| crystal | symmetry | method | remark | total spin moment [μB/formula unit] |
|---|---|---|---|---|
| wurtzite-derived Mg2SbN3 | Cmc21 | HSE06+D3 | - | 0.00 |
| GdV$_6$Sn$_6$ | P6/mmm | r²SCAN | - | 4.88 |
| CoNiCu$_2$ | Imm2 | r²SCAN | another spin order may be lower | 2.27 |
| Hg$_7$Cd$_4$PdTe$_8$S$_4$ | P1 | r2SCAN+rVV10 | - | 0.00 |
| CsGaS$_2$-mC16 | - | PBE | - | 0.00 |
| K$_2$(BF$_4$)F | P$\bar{4}$2$_1$m | r²SCAN | - | 0.00 |
| Ni3Zn2B | Immm | r²SCAN | - | 0.00 |
| MoCoSi | F$\bar{4}$3m | MS2 | another spin order may be lower | 0.84 |
| GaTiAsO$_6$ | P321 | r2SCAN+rVV10 | - | 0.00 |
| Fe5CoRh2 | I4/mmm | WC | - | 17.71 |
| Sm$_3$InN | Pm$\bar{3}$m | PW91 | other calculations of this phase find no net moment | 17.73 |
| In$_{11}$Ga$_{12}$Ge$_2$P$_{23}$ | Pm | r2SCANh | - | 0.00 |